Computed values

Crystal & Space group & Functional & Result \\
\hline
hexagonal intermetallic Pt$_{2}$Al & P-62m & DFT-PBE & unit cell volume (Z = 3) 138.8 Å³; volume per atom 15.42 Å³ \\
hexagonal C$_{2}$SiTi$_{2}$W & P-6m2 & DFT (LDA) & unit cell volume (12 atoms) 138.2 Å³; volume per atom 11.52 Å³ \\
trigonal intermetallic Co$_{2}$AuCuSn$_{4}$ & P-3m1 & hybrid DFT (HSE06) & unit cell volume (Z = 1) 146.5 Å³ \\
vacancy-ordered double perovskite Cl$_{6}$Cs$_{2}$W & - & DFT-PBE & unit cell volume (36 atoms) 1176 Å³ \\
Cr6Ga2GeCN2 & Cmcm & DFT (r2SCAN) & unit cell volume (48 atoms) 562.1 Å³ \\
K2NaMnF6 & I4/mmm & DFT-PBE & unit cell volume (20 atoms) 304.0 Å³; volume per atom 15.20 Å³ \\
cubic Al$_{6}$BGaP$_{8}$ & F-43m & SevenNet-l3i5 (machine-learned potential) & unit cell volume (64 atoms) 1231 Å³ \\
monoclinic manganese chromium fluoride MnCrF$_{5}$ & C2/c & DFT (r2SCAN) & unit cell volume (28 atoms) 359.0 Å³ \\
monoclinic cesium calcium neptunium sulfide Cs$_{2}$Ca$_{2}$NpS$_{6}$ & C2/m & r2SCAN+rVV10 & unit cell volume (22 atoms) 676.9 Å³ \\
orthorhombic intermetallic YCo$_{10}$Al$_{2}$ & Immm & DFT (r2SCAN) & unit cell volume (Z = 2) 327.1 Å³; volume per atom 12.58 Å³ \\
trigonal intermetallic HfWMn$_{4}$ & P-3m1 & DFT-PBEsol & unit cell volume (12 atoms) 152.7 Å³; volume per atom 12.72 Å³ \\
cubic bismuth cadmium beryllium selenide BiCd$_{24}$Be$_{7}$Se$_{32}$ & P-43m & r2SCAN+rVV10 & unit cell volume (64 atoms) 1651 Å³ \\
tetragonal CGe$_{4}$SnV$_{4}$ & I-4m2 & DFT-PBEsol & unit cell volume 392.5 Å³; number of formula units Z 2 \\
tetragonal hafnium tin oxide HfSnO$_{4}$ & I4$_{1}$/amd & DFT-PBEsol & unit cell volume 310.3 Å³; number of atoms in the cell 24 \\
double perovskite Ba2MgWO6 & Fm-3m & DFT (r2SCAN) & unit cell volume (Z = 4) 534.0 Å³ \\
monoclinic ordered Sb$_{0.5}$P$_{0.5}$AsAl & Cm & PET-OMat-S (machine-learned potential) & unit cell volume (12 atoms) 310.9 Å³ \\
triclinic intermetallic CuAlSn$_{2}$ & P-1 & DFT (r2SCAN) & unit cell volume 1758 Å³; number of atoms in the cell 72 \\
orthorhombic iridium selenide IrSe$_{2}$ & Pnma & DFT (r2SCAN) & unit cell volume (Z = 8) 475.7 Å³; volume per atom 19.82 Å³ \\
monoclinic Al$_{5}$GaIn$_{2}$S$_{4}$Se$_{3}$Te & Cm & rVV10 & unit cell volume 825.5 Å³; number of formula units Z 2 \\
orthorhombic cobalt boride CoB & Pnma & DFT-PBE & unit cell volume 62.37 Å³; number of atoms in the cell 8 \\
CdZnSe2 & R3m & DFT-PBEsol & unit cell volume (hexagonal axes) 301.8 Å³; number of atoms in the cell 12 \\
hexagonal strontium silver arsenide Sr$_{4}$Ag$_{3}$As$_{4}$ & P6$_{3}$/mmc & DFT (r2SCAN) & unit cell volume (22 atoms) 581.9 Å³ \\
cubic perovskite BaIrO$_{3}$ & - & rev-vdW-DF2 & unit cell volume (5 atoms) 65.65 Å³ \\
rhombohedral yttrium ruthenium oxide Y$_{3}$RuO$_{6}$ & R-3 & DFT (r2SCAN) & unit cell volume (hexagonal axes, Z = 6) 781.2 Å³ \\
triclinic intermetallic Tm$_{13}$In$_{2}$ & P-1 & r2SCAN+rVV10 & unit cell volume (Z = 1) 428.1 Å³ \\
trigonal Ge$_{8}$O$_{2}$Sr & P-3m1 & hybrid DFT (HSE06) & unit cell volume 230.1 Å³; number of atoms in the cell 11; volume per atom 20.92 Å³ \\
rock-salt AsGa & - & DFT (r2SCAN) & unit cell volume 151.3 Å³; number of formula units Z 4 \\
BaCa3S4 & Cmmm & DFT-PBEsol & unit cell volume 395.7 Å³; number of formula units Z 2 \\
tetragonal BaFLaS$_{2}$ & P4/nmm & hybrid DFT (HSE06) & unit cell volume 261.1 Å³; number of atoms in the cell 10 \\
orthorhombic Ag$_{2}$FeS$_{4}$Si & Fmm2 & hybrid DFT (HSE06) & unit cell volume (Z = 4) 679.1 Å³ \\
cubic intermetallic MgAg$_{2}$In & Fm-3m & PET-OMAD-S (machine-learned potential) & unit cell volume (Z = 4) 293.4 Å³ \\
wurtzite MgS & P63mc & MACE-MPA-0 (machine-learned potential) & unit cell volume (Z = 2) 92.78 Å³; volume per atom 23.19 Å³ \\